Simulation summary

crystal & symmetry & theory & remark & magnetic moment per formula unit [μB] \\
\hline
SrSnSe2 & P21/m & r²SCAN+rVV10 & - & 0.00 \\
orthorhombic CrCo$_{4}$Ga$_{3}$ & Pmmm, #47 & r²SCAN & doubtful; another spin order may be lower & 3.97 \\
orthorhombic BaSc$_{4}$Ru$_{2}$Sb & Cmcm, #63 & PBE & - & 0.00 \\
LiErNiSn & F-43m & HSE06 & another spin order may be lower & 3.0 \\
B33 TiNi & - & r²SCAN & - & 0.00 \\
trigonal RbFeMo$_{2}$O$_{8}$ & P$\bar{3}$m1, #164 & r²SCAN0 & in its own antiferromagnetic order & 0.00 \\
rhombohedral ThSiN & R$\bar{3}$m, #166 & r²SCAN+D4 & - & 0.00 \\
tetragonal Ti$_{9}$Ta$_{3}$Pd$_{16}$ & P4/mmm, #123 & r²SCAN & - & 0.00 \\
Re2CoRuOs4 & Amm2 & r²SCAN & - & 0.00 \\
tetragonal NbCo$_{4}$Ti$_{5}$ & P4/mmm, #123 & PBEsol & - & 0.83 \\
Au3In2Sn4 & P3m1 & r²SCAN & - & 0.00 \\
CsKS & P4/nmm & r²SCAN & - & 0.00 \\